KCu2VS4 [Ama2]
functional: DFT (r2SCAN)
crystal density: 3.24 g/cm^3
ΔE vs. competing phases: -4 meV atom⁻¹
cohesive energy of the solid: 4.11 eV per atom

ZrNI [P21/c]
functional: r²SCAN+rVV10
crystal density: 5.27 g/cm^3
ΔE vs. competing phases: -131 meV atom⁻¹
cohesive energy of the solid: 5.75 eV per atom
experimental value: ZrNI (FeOCl type, Pmmn): density = 5.31 g/cm³ (X-ray density, X-ray powder diffraction)

(110) B2 CdSr surface, t_film = 11.2 Å
functional: DFT-PBEsol
surface energy σ: 0.6 J/m^2

Cu2Co3CaAs3 [Cmcm]
functional: r²SCAN+rVV10
crystal density: 7.05 g/cm^3
ΔE vs. competing phases: 129 meV atom⁻¹
cohesive energy of the solid: 4.14 eV per atom
density of states at the Fermi level: 0.32 per eV per atom

Heusler Pd2HfAl [Fm-3m]
functional: r²SCAN+rVV10
formation energy: -0.8 eV per atom

Pt2IrCa3Sr3 [P3m1]
functional: DFT (r2SCAN)
V/N: 30 A^3/atom

MgSbS2Br [C2/m]
functional: DD-RSH-CAM with spin-orbit coupling
calculated electronic band gap: 2.9 eV

TaSeS [R3m], sheet, 3 layers
functional: PBE+D3(BJ)
energy of cleavage: 0.6 J/m^2

Ga9CuIr6La [I4mm]
functional: a learned potential, quasi-harmonic to first order, on a structure that the potential relaxed and DFT didn't
average linear thermal expansion coefficient at 300 K (machine-learning potential): 11.5 10⁻⁶/K
Grüneisen γ (300 K, ML potential): 2.12
α_V K_T (300 K, ML potential): 5.49 MPa/K
a-axis CTE at 300 K (MLIP): 6.8 10⁻⁶/K
MLIP-predicted axial thermal expansion coefficient α_b at 300 K: 6.8 10⁻⁶/K
coefficient of linear thermal expansion parallel to c at 300 K (machine learning force field): 20.9 10⁻⁶/K

NaKSe [P-62m]
functional: r²SCAN+rVV10
magnetization M: 0.0 μ_B/atom

NbTaLi2O6 [R3], point defect Hf(Ta), 1-in-4 replacement
functional: DFT (r2SCAN)
net spin magnetic moment per cell: 1 μB
maximum site-projected spin moment: 0.155 μB

NiYCsF6 [F-43m]
functional: r²SCAN+U
crystal density: 4.30 g/cm^3
ΔE vs. competing phases: 100 meV atom⁻¹

Hf2NiS4 [Cm], temperature: 600, doping: 21
functional: DFT (r2SCAN)
two-signed Seebeck coefficient at 600 K: 0 μV/K

B2 CoAl [Pm-3m]
functional: DFT (LDA)
V/N: 11 A^3/atom

Ni3Ga3Ge4 [Im-3m]
functional: DFT (r2SCAN)
crystal density: 7.55 g/cm^3
ΔE vs. competing phases: 132 meV atom⁻¹
cohesive energy of the solid: 3.93 eV per atom
density of states at the Fermi level: 0.29 per eV per atom

Pt2Hf6O [I4/mmm]
functional: DFT (r2SCAN)
crystal density: 15.13 g/cm^3
cohesive energy of the solid: 6.93 eV per atom
density of states at the Fermi level: 0.61 per eV per atom